1. orthorhombic perovskite NdLuO₃: HSE06 (on a learned potential's structures, which DFT didn't relax again where its forces were small, with any size correction from that potential's own relaxations, and in HSE06's lattice) (remark: here with no correction for the supercell's size) O vacancy migration barrier along the lowest-energy path (HSE06) 0.47 eV
2. SmVO4 in I41/amd: r²SCAN electron Fröhlich parameter α_e 2.67, polaronic binding energy of a conduction electron 169 meV, polaron effective mass m*_p (electron) 2.0 m₀, valence-band Fröhlich constant 5.92, average LO phonon energy 61 meV
3. Pd₃In₂P in Cmcm, No. 63: r²SCAN 450 nm reflectance 48 %, 550 nm reflectance 53 %, 633 nm reflectance 57 %, 650 nm reflectance 56 %
4. Hf₂AlC MAX phase in P6₃/mmc, No. 194: PBEsol shear modulus G 111 GPa, Young modulus 264 GPa
5. NbPt₆Al in P4/mmm, No. 123: r²SCAN ε″ (interband, 3 eV) 26, ε″ (interband, 5 eV) 7.6
6. MgInBr₂Cl in P4/mmm, No. 123, uniaxial strain ε = +1% along [110]: LAK strain energy 0.286 meV/atom, σ (uniaxial, tension positive) 0.379 GPa
7. Cr₃O₈ in C2/m, No. 12: r2SCAN+U+rVV10 elastic tensor component C46 -24.8 GPa
8. NaAgCdSnS4 in I-4: BLYP (remark: doubtful) reciprocal of the direction-averaged inverse hole effective mass 1.577 m₀